When wurtz-stannite Cu₂MgSiSe₄ is calculated with r2SCAN (remark: signs depend on the cell's orientation), the Pockels coefficient (r33) is -1.46 pm/V, the Pockels coefficient (r23) is 0.82 pm/V, the Pockels coefficient (r42) is 0.59 pm/V, the Pockels coefficient (r13) is -0.14 pm/V and the Pockels coefficient (r51) is 0.11 pm/V.

When BaPdZnIn (space group R3m) is calculated with PBEsol, the lowest optical phonon at the zone centre (negative if imaginary) is 60.79 cm⁻¹.